Within PBEsol+SOC, MgScTi in P3m1 is found to have a N(E) within ~0.2 eV of EF of 1.071 states/eV per atom and a mean Fermi velocity ⟨vF⟩ of 1.622 10⁵ m/s.
Within r2SCAN+rVV10, NaAg₂YCl₆ in R3 is found to have an average electron effective mass of 0.45 m₀.
HfO₂-Y₂O₃-SiO₂ glass (20.5 mol% Y₂O₃ and 7.2 mol% SiO₂, balance HfO₂) was studied in r2SCAN+rVV10 (remark: a learned potential made the glass), where its harmonic phonon specific heat at 500 K equals 0.375 J g⁻¹ K⁻¹ and its harmonic phonon specific heat at 600 K equals 0.387 J g⁻¹ K⁻¹.
K₃AcNp₂Se₆ in C2/m was studied in r2SCAN+rVV10, where its distance to the convex hull equals 7 meV per atom, its E_coh per atom equals 4.62 eV atom⁻¹, its density ρ equals 5.67 g/cm3 and its formation energy with SOC equals -1.861 eV atom⁻¹.
Within r2SCAN shifted to the HSE06 gap+SOC, Cs₄Ac₃BiS₈ in R-3m is found to have a direct absorption onset at α = 1 μm⁻¹ of 2.99 eV, a calculated onset energy in excess of the band gap Eg of 0.11 eV, a direct absorption onset at α = 10 μm⁻¹ of 3.08 eV, an optical absorption coefficient for vertical transitions at a wavelength of 589 nm of 0.00 per μm and a photovoltaic efficiency limit of a 0.5 μm film from direct optical transitions of 4.5 %.
MnPaSi₂O₈ in I-4m2 was studied in r2SCAN, where its Curie point Tc equals 81 K, its magnetic transition temperature from mean-field theory (MFT) equals 121 K, its Weiss temperature equals 121 K and its magnon bandwidth equals 30 meV.
Within r2SCAN, MoPd7 in I4/mmm is found to have a PDOS(EF) of molybdenum 4d orbitals per eV per atom of Mo of 1.86 and a PDOS(EF) of palladium 4d orbitals per eV per atom of Pd of 0.53.
C₁₂H₉Cl₂NO₄ in P-1 was studied in r2SCAN+rVV10, where its average net Bader charge per C atom equals 0.39 e, its average net Bader charge per H atom equals 0.21 e, its average net Bader charge per O atom equals -1.20 e, its average net Bader charge per N atom equals -1.37 e and its average net Bader charge per Cl atom equals -0.23 e.
15R-ZnS in R3m (+0.8% biaxial strain in the (0001) plane) was studied in r2SCAN, where its strain along the (0001) plane normal equals -0.471 %.
Within r2SCAN, Cs2Ag3H5 in C2/m (on the lattice of Cs2Na3H5) is found to have a min. optical phonon freq. at Γ (imag. as negative) of -652.1 cm-1, a mean electronic dielectric constant ε∞ of 5.067 and a static refractive index n(0) averaged over directions of 2.251.
AgHg₂AlS₄ in I-42m was studied in HSE06+SOC, where its a-axis electrical conductivity per relaxation time σ/τ of the undoped material at 900 K equals 0.00088 ×10¹⁸ per Ω m s and its ratio of c-axis electrical conductivity to relaxation time at 900 K without doping equals 0.00081 ×10¹⁸ per Ω m s.
Within HSE06+SOC, AgCuS in Cmcm is found to have an a-axis electrical conductivity per relaxation time σ/τ of the undoped material at 600 K of 0.00029 ×10¹⁸ per Ω m s, an a-axis electrical conductivity per relaxation time σ/τ of the undoped material at 900 K of 0.018 ×10¹⁸ per Ω m s, a relaxation-time-normalized electrical conductivity of the undoped crystal parallel to the b axis at 900 K of 0.011 ×10¹⁸ per Ω m s, a ratio of c-axis electrical conductivity to relaxation time at 600 K without doping of 0.00018 ×10¹⁸ per Ω m s and a ratio of c-axis electrical conductivity to relaxation time at 900 K without doping of 0.0099 ×10¹⁸ per Ω m s.
A substitutional N atom in diamond cubic Si in Fd-3m (in the growth that favours it most) was studied in r2SCAN with HSE06 band edges (remark: further charges may be stable), where its defect formation energy with EF halfway between the VBM and CBM equals 3.70 eV.
The (110) facet of Mg₃ZnS₄ in Pmn2₁ was studied in r2SCAN, where its surface formation energy equals 0.6 J/m².
Rb₃CeY₂Te₆ in C2/m was studied in HSE06, where its calculated minimum vertical gap between the valence and conduction bands equals 2.65 eV.
Within r2SCAN, Ca₂HgO₂Br₂ in C2/m is found to have an electron effective mass mn* (density of states) of 0.55 m₀, a 300 K effective density of conduction-band states NC of 1e+19 cm^-3, a CB1–CB2 separation of 1.96 eV, a mh of 1.4 m₀, a density of states effective mass of holes of 2.2 m₀ and an effective density of states for holes at T = 300 K of 8.3e+19 cm^-3.
Within r2SCAN+rVV10, Rb₃Sc₂NpTe₆ in C2/m is found to have a largest sphere-integrated spin magnetisation of 3.83 μ_B.
Within r2SCAN, Au₆ZnSn₂ in Cmmm is found to have an ε2 at 0.5 eV excluding the intraband (Drude) term of 133, an ε2 at 0.75 eV excluding the intraband (Drude) term of 104, an ε2 at 1 eV excluding the intraband (Drude) term of 73, an ε2 at 1.25 eV excluding the intraband (Drude) term of 44, an ε2 at 1.5 eV excluding the intraband (Drude) term of 30 and an ε2 at 2 eV excluding the intraband (Drude) term of 17.
Within r2SCAN, the (110) facet of GdAl in Cmcm (terminated by a half-occupied layer of Gd, with a half-occupied layer of Gd and Al beneath) is found to have a workfunction of 3.1 eV.
Within r2SCAN+rVV10, Cs₄Pa₃US₁₂ in Im-3m is found to have a distance to the convex hull of 0.0 meV per atom, an E_coh per atom of 5.13 eV atom⁻¹, a density ρ of 5.28 g/cm3 and a formation energy with SOC of -1.813 eV atom⁻¹.
Ir3Si in I4/mcm was studied in r2SCAN, where its pressure shift rate of the highest-frequency vibrational mode equals 2.0 cm-1/GPa, its Grüneisen parameter of the highest-frequency mode equals 1.51, its lowest mode gamma of vibrations at 50 cm-1 or higher equals 1.1 and its B0 equals 324 GPa.
Within HSE06, Ba₃RuO₆ in P2₁/c is found to have a calculated bandgap energy of 1.3 eV.
Pd₂AuMg in P4₂/mmc (on the lattice of Pd2AuTl) was studied in PBEsol, where its N(E) within ~0.4 eV of EF equals 0.327 states/eV per atom.
Si on P's site in CaAgP in P-62m (site 1a at 0 0 0, in the growth that favours it most) was studied in r2SCAN with HSE06 band edges, where its defect formation energy with EF halfway between the VBM and CBM equals 0.57 eV.
Within RPBE, the (10-12) facet of TiNb₂C₃ in P-3m1 (slab: large) is found to have an Ead of H using RPBE of 0.14 eV.
C₇H₃ClN₂O₂ in P-1 (-1.6% uniaxial strain along [010]) was studied in DD-RSH-CAM, where its calculated smallest valence-to-conduction band gap at the same k-point equals 5.858 eV.
PdAl₄Si in I4₁/amd was studied in r2SCAN, where its PDOS(EF) of palladium 4d orbitals per eV per atom of Pd equals 0.11, its PDOS(EF) of aluminum 3p orbitals per eV per atom of Al equals 0.16 and its PDOS(EF) of silicon 3p orbitals per eV per atom of Si equals 0.20.
Within r2SCAN, CoRh₂Ga₈ in C2/m is found to have an ε2 at 0.5 eV excluding the intraband (Drude) term of 50, an ε2 at 0.75 eV excluding the intraband (Drude) term of 38, an ε2 at 1 eV excluding the intraband (Drude) term of 28, an ε2 at 1.25 eV excluding the intraband (Drude) term of 20, an ε2 at 1.5 eV excluding the intraband (Drude) term of 16 and an ε2 at 2 eV excluding the intraband (Drude) term of 19.
ScRhSnAl4 in P4/mmm (on the lattice of ScRhGaAl4) was studied in r2SCAN, where its N(E) within ~0.2 eV of EF equals 0.275 states/eV per atom, its G_VRH equals 66.15 GPa, its modulus of elasticity (Hill average) equals 170.8 GPa, its C11 equals 249.4 GPa, its C12 equals 71.01 GPa and its C13 equals 84.02 GPa.
Mn₂ScInO₆ in R3 was studied in r2SCAN+U, where its distance to the convex hull equals 59 meV per atom and its density ρ equals 5.43 g/cm3.
Within TM, CoCuAl₂ in Cmme is found to have a N(E) within ~0.4 eV of EF of 0.164 states/eV per atom.
Within r2SCAN+rVV10, the (210) facet of Cu₂Ga₂Te₃Se in C2 is found to have a surface formation energy of 0.6 J/m².